First-principles data

Q: What does r²SCAN give for Li2NpO4 (Pnma)?
A: The net magnetic moment μ is 0.00 μB per atom.

Q: What does r2SCAN with HSE06 band edges give for a Sn-on-Ca antisite in nordenskiöldine (B<sub>2</sub>CaO<sub>6</sub>Sn) (growth conditions giving the lowest defect formation energy) (remark: further charges may be stable)?
A: The formation energy at the VBM for charge state +2 is -5.12 eV, the formation energy at the VBM for charge state +1 is -2.04 eV and the formation energy at the VBM for charge state 0 is 0.81 eV.

Q: What does MACE-MPA-0 (machine-learned potential) give for tetragonal CoRuScZr (P4mm)?
A: The shear modulus (VRH average) is 64.79 GPa, the VRH-averaged elastic modulus E is 168.6 GPa, the second-order elastic constant C<sub>11</sub> is 272.2 GPa, the second-order elastic constant C<sub>12</sub> is 81.43 GPa, the second-order elastic constant C<sub>13</sub> is 75.78 GPa and the second-order elastic constant C<sub>33</sub> is 262.6 GPa.

Task: estimate the HSE06 + SOC result for electrons in AgZnInF6 (P-31c).
Answer: S (900 K, doping 1e+18 cm⁻³) -548 μV/K, S (900 K, doping 1e+19 cm⁻³) -352 μV/K and S (900 K, doping 1e+20 cm⁻³) -170 μV/K